{"compound": "YPSe4", "space_group": "P-1", "system": "holes", "method": "r²SCAN+SOC", "thermopower at 600 K for a doping level of 1e+18 cm⁻³ [μV K⁻¹]": 710, "thermopower at 600 K for a doping level of 1e+19 cm⁻³ [μV K⁻¹]": 512, "thermopower at 600 K for a doping level of 1e+20 cm⁻³ [μV K⁻¹]": 314, "thermopower at 600 K for a doping level of 1e+21 cm⁻³ [μV K⁻¹]": 124}
{"compound": "TlBa₂SbO₆", "space_group": "#225", "system": "free carriers (electrons)", "method": "r²SCAN+SOC", "remark": "The undoped crystal's own electrons and holes change the coefficient by 10 μV/K or more up to 10¹⁹ per cm³ at 600 K and up to 10¹⁹ at 900 K, and the second set's often at heavier doping and lower temperature too. Those values hang on the gap, and on giving electrons and holes the same relaxation time. r2SCAN usually makes a gap too narrow. HSE06 gives these bands a gap of 1.10 eV", "thermopower at 600 K for a doping level of 1e+18 cm⁻³ [μV K⁻¹]": -136, "thermopower at 600 K for a doping level of 1e+19 cm⁻³ [μV K⁻¹]": -124, "thermopower at 600 K for a doping level of 1e+20 cm⁻³ [μV K⁻¹]": -44}
{"compound": "AgInSe2", "space_group": "Pna21", "system": "holes", "method": "r²SCAN+SOC", "remark": "The undoped crystal's own electrons and holes change the coefficient by 10 μV/K or more up to 10¹⁸ per cm³ at 600 K and up to 10¹⁹ at 900 K, and the second set's often at heavier doping and lower temperature too. Those values, of which some even have their sign reversed, hang on the gap, and on giving electrons and holes the same relaxation time. r2SCAN usually makes a gap too narrow. HSE06 gives these bands a gap of 0.99 eV", "thermopower at 600 K for a doping level of 1e+18 cm⁻³ [μV K⁻¹]": 453, "thermopower at 600 K for a doping level of 1e+19 cm⁻³ [μV K⁻¹]": 406, "thermopower at 600 K for a doping level of 1e+20 cm⁻³ [μV K⁻¹]": 227, "thermopower at 600 K for a doping level of 1e+21 cm⁻³ [μV K⁻¹]": 96}
{"compound": "SiO₂", "space_group": "#20", "system": "hole carriers", "method": "r²SCAN+SOC", "thermopower at 600 K for a doping level of 1e+18 cm⁻³ [μV K⁻¹]": 775, "thermopower at 600 K for a doping level of 1e+19 cm⁻³ [μV K⁻¹]": 576, "thermopower at 600 K for a doping level of 1e+20 cm⁻³ [μV K⁻¹]": 378, "thermopower at 600 K for a doping level of 1e+21 cm⁻³ [μV K⁻¹]": 188}
{"compound": "MnAlSi", "space_group": "#107", "system": "hole carriers", "method": "r²SCAN+SOC", "remark": "The undoped crystal's own electrons and holes change the coefficient by 10 μV/K or more up to 10¹⁸ per cm³ at 600 K and up to 10¹⁹ at 900 K, and the second set's often at heavier doping and lower temperature too. Those values, of which some even have their sign reversed, hang on the gap, and on giving electrons and holes the same relaxation time. HSE06 gives these bands a gap of 2.00 eV", "thermopower at 600 K for a doping level of 1e+18 cm⁻³ [μV K⁻¹]": 675, "thermopower at 600 K for a doping level of 1e+19 cm⁻³ [μV K⁻¹]": 513, "thermopower at 600 K for a doping level of 1e+20 cm⁻³ [μV K⁻¹]": 316, "thermopower at 600 K for a doping level of 1e+21 cm⁻³ [μV K⁻¹]": 140}
{"compound": "Ca₂BiF", "space_group": "#14", "system": "free carriers (electrons)", "method": "r²SCAN+SOC", "remark": "The undoped crystal's own electrons and holes change the coefficient by 10 μV/K or more up to 10¹⁸ per cm³ at 900 K, and the second set's often at heavier doping and lower temperature too. Those values hang on the gap, and on giving electrons and holes the same relaxation time. r2SCAN usually makes a gap too narrow", "thermopower at 600 K for a doping level of 1e+18 cm⁻³ [μV K⁻¹]": -593, "thermopower at 600 K for a doping level of 1e+19 cm⁻³ [μV K⁻¹]": -397, "thermopower at 600 K for a doping level of 1e+20 cm⁻³ [μV K⁻¹]": -217, "thermopower at 600 K for a doping level of 1e+21 cm⁻³ [μV K⁻¹]": -105}
{"compound": "spinel MgGa2O4", "space_group": "Fd-3m", "system": "electrons", "method": "r²SCAN+SOC", "thermopower at 600 K for a doping level of 1e+18 cm⁻³ [μV K⁻¹]": -432, "thermopower at 600 K for a doping level of 1e+19 cm⁻³ [μV K⁻¹]": -240, "thermopower at 600 K for a doping level of 1e+20 cm⁻³ [μV K⁻¹]": -84}
{"compound": "Hf₂Pt₂InSb", "space_group": "#122", "system": "hole carriers", "method": "r²SCAN+SOC", "remark": "The undoped crystal's own electrons and holes change the coefficient by 10 μV/K or more up to 10¹⁸ per cm³ at 900 K, and the second set's often at heavier doping and lower temperature too. Those values hang on the gap, and on giving electrons and holes the same relaxation time. HSE06 gives these bands a gap of 1.10 eV", "thermopower at 600 K for a doping level of 1e+18 cm⁻³ [μV K⁻¹]": 628, "thermopower at 600 K for a doping level of 1e+19 cm⁻³ [μV K⁻¹]": 431, "thermopower at 600 K for a doping level of 1e+20 cm⁻³ [μV K⁻¹]": 238, "thermopower at 600 K for a doping level of 1e+21 cm⁻³ [μV K⁻¹]": 83}
{"compound": "Bi₂MgO₄", "space_group": "#12", "system": "hole carriers", "method": "HSE06+SOC", "thermopower at 600 K for a doping level of 1e+18 cm⁻³ [μV K⁻¹]": 720, "thermopower at 600 K for a doping level of 1e+19 cm⁻³ [μV K⁻¹]": 521, "thermopower at 600 K for a doping level of 1e+20 cm⁻³ [μV K⁻¹]": 325, "thermopower at 600 K for a doping level of 1e+21 cm⁻³ [μV K⁻¹]": 149}
{"compound": "Rb2KRhF6", "space_group": "Fm-3m", "system": "electrons", "method": "r²SCAN+SOC", "thermopower at 600 K for a doping level of 1e+18 cm⁻³ [μV K⁻¹]": -798, "thermopower at 600 K for a doping level of 1e+19 cm⁻³ [μV K⁻¹]": -600, "thermopower at 600 K for a doping level of 1e+20 cm⁻³ [μV K⁻¹]": -402, "thermopower at 600 K for a doping level of 1e+21 cm⁻³ [μV K⁻¹]": -204}
{"compound": "BaZnTiSe₄", "space_group": "#125", "system": "free carriers (electrons)", "method": "r²SCAN+SOC", "thermopower at 600 K for a doping level of 1e+18 cm⁻³ [μV K⁻¹]": -715, "thermopower at 600 K for a doping level of 1e+19 cm⁻³ [μV K⁻¹]": -517, "thermopower at 600 K for a doping level of 1e+20 cm⁻³ [μV K⁻¹]": -326, "thermopower at 600 K for a doping level of 1e+21 cm⁻³ [μV K⁻¹]": -161}
{"compound": "Na2CuAs", "space_group": "Cmcm", "system": "holes", "method": "HSE06+SOC", "thermopower at 600 K for a doping level of 1e+18 cm⁻³ [μV K⁻¹]": 565, "thermopower at 600 K for a doping level of 1e+19 cm⁻³ [μV K⁻¹]": 370, "thermopower at 600 K for a doping level of 1e+20 cm⁻³ [μV K⁻¹]": 202, "thermopower at 600 K for a doping level of 1e+21 cm⁻³ [μV K⁻¹]": 98}
{"compound": "alpha-Zn₃V₂O₈", "system": "free carriers (electrons)", "method": "r²SCAN+SOC", "thermopower at 600 K for a doping level of 1e+18 cm⁻³ [μV K⁻¹]": -803, "thermopower at 600 K for a doping level of 1e+19 cm⁻³ [μV K⁻¹]": -605, "thermopower at 600 K for a doping level of 1e+20 cm⁻³ [μV K⁻¹]": -406, "thermopower at 600 K for a doping level of 1e+21 cm⁻³ [μV K⁻¹]": -210}
{"compound": "B1 AlN", "system": "hole carriers", "method": "r²SCAN+SOC", "thermopower at 600 K for a doping level of 1e+18 cm⁻³ [μV K⁻¹]": 729, "thermopower at 600 K for a doping level of 1e+19 cm⁻³ [μV K⁻¹]": 531, "thermopower at 600 K for a doping level of 1e+20 cm⁻³ [μV K⁻¹]": 335, "thermopower at 600 K for a doping level of 1e+21 cm⁻³ [μV K⁻¹]": 152}
{"compound": "Ag2CdGeTe2Se2", "space_group": "Fmm2", "system": "electrons", "method": "HSE06+SOC", "thermopower at 600 K for a doping level of 1e+18 cm⁻³ [μV K⁻¹]": -271, "thermopower at 600 K for a doping level of 1e+19 cm⁻³ [μV K⁻¹]": -128, "thermopower at 600 K for a doping level of 1e+20 cm⁻³ [μV K⁻¹]": -77}
{"compound": "pyrite-type FeSe₂", "system": "free carriers (electrons)", "method": "HSE06+SOC", "thermopower at 600 K for a doping level of 1e+18 cm⁻³ [μV K⁻¹]": -475, "thermopower at 600 K for a doping level of 1e+19 cm⁻³ [μV K⁻¹]": -280, "thermopower at 600 K for a doping level of 1e+20 cm⁻³ [μV K⁻¹]": -113}
{"compound": "ZnAs2O4", "space_group": "P21/c", "system": "holes", "method": "r²SCAN+SOC", "thermopower at 600 K for a doping level of 1e+18 cm⁻³ [μV K⁻¹]": 773, "thermopower at 600 K for a doping level of 1e+19 cm⁻³ [μV K⁻¹]": 575, "thermopower at 600 K for a doping level of 1e+20 cm⁻³ [μV K⁻¹]": 377, "thermopower at 600 K for a doping level of 1e+21 cm⁻³ [μV K⁻¹]": 181}
{"compound": "Cs₂PdC₂", "space_group": "#164", "system": "hole carriers", "method": "r²SCAN+SOC", "thermopower at 600 K for a doping level of 1e+18 cm⁻³ [μV K⁻¹]": 755, "thermopower at 600 K for a doping level of 1e+19 cm⁻³ [μV K⁻¹]": 556, "thermopower at 600 K for a doping level of 1e+20 cm⁻³ [μV K⁻¹]": 358, "thermopower at 600 K for a doping level of 1e+21 cm⁻³ [μV K⁻¹]": 162}
{"compound": "AuInSe₂", "space_group": "#121", "system": "hole carriers", "method": "r²SCAN+SOC", "thermopower at 600 K for a doping level of 1e+18 cm⁻³ [μV K⁻¹]": 684, "thermopower at 600 K for a doping level of 1e+19 cm⁻³ [μV K⁻¹]": 486, "thermopower at 600 K for a doping level of 1e+20 cm⁻³ [μV K⁻¹]": 290, "thermopower at 600 K for a doping level of 1e+21 cm⁻³ [μV K⁻¹]": 111}
{"compound": "RuSe₂", "space_group": "#205", "system": "free carriers (electrons)", "method": "r²SCAN+SOC", "remark": "The undoped crystal's own electrons and holes change the coefficient by 10 μV/K or more up to 10¹⁸ per cm³ at 600 K and up to 10¹⁹ at 900 K, and the second set's often at heavier doping and lower temperature too. Those values hang on the gap, and on giving electrons and holes the same relaxation time. r2SCAN usually makes a gap too narrow. HSE06 gives these bands a gap of 1.24 eV", "thermopower at 600 K for a doping level of 1e+18 cm⁻³ [μV K⁻¹]": -326, "thermopower at 600 K for a doping level of 1e+19 cm⁻³ [μV K⁻¹]": -244, "thermopower at 600 K for a doping level of 1e+20 cm⁻³ [μV K⁻¹]": -92}
{"compound": "MgCd4Se5", "space_group": "I-4", "system": "holes", "method": "HSE06+SOC", "thermopower at 600 K for a doping level of 1e+18 cm⁻³ [μV K⁻¹]": 622, "thermopower at 600 K for a doping level of 1e+19 cm⁻³ [μV K⁻¹]": 425, "thermopower at 600 K for a doping level of 1e+20 cm⁻³ [μV K⁻¹]": 235, "thermopower at 600 K for a doping level of 1e+21 cm⁻³ [μV K⁻¹]": 93}
{"compound": "Ca₂Pd(PO₄)₂", "space_group": "#12", "system": "free carriers (electrons)", "method": "HSE06+SOC", "thermopower at 600 K for a doping level of 1e+18 cm⁻³ [μV K⁻¹]": -766, "thermopower at 600 K for a doping level of 1e+19 cm⁻³ [μV K⁻¹]": -568, "thermopower at 600 K for a doping level of 1e+20 cm⁻³ [μV K⁻¹]": -369, "thermopower at 600 K for a doping level of 1e+21 cm⁻³ [μV K⁻¹]": -162}
{"compound": "CaZnPb", "space_group": "P63mc", "system": "holes", "method": "HSE06+SOC", "thermopower at 600 K for a doping level of 1e+18 cm⁻³ [μV K⁻¹]": -42, "thermopower at 600 K for a doping level of 1e+19 cm⁻³ [μV K⁻¹]": -42, "thermopower at 600 K for a doping level of 1e+20 cm⁻³ [μV K⁻¹]": -38, "thermopower at 600 K for a doping level of 1e+21 cm⁻³ [μV K⁻¹]": 21}
{"compound": "CaY₂Te₄", "space_group": "#10", "system": "hole carriers", "method": "r²SCAN+SOC", "remark": "The undoped crystal's own electrons and holes change the coefficient by 10 μV/K or more up to 10¹⁹ per cm³ at 900 K, and the second set's often at heavier doping and lower temperature too. Those values hang on the gap, and on giving electrons and holes the same relaxation time. r2SCAN usually makes a gap too narrow. HSE06 gives these bands a gap of 0.90 eV", "thermopower at 600 K for a doping level of 1e+18 cm⁻³ [μV K⁻¹]": 501, "thermopower at 600 K for a doping level of 1e+19 cm⁻³ [μV K⁻¹]": 319, "thermopower at 600 K for a doping level of 1e+20 cm⁻³ [μV K⁻¹]": 160, "thermopower at 600 K for a doping level of 1e+21 cm⁻³ [μV K⁻¹]": 49}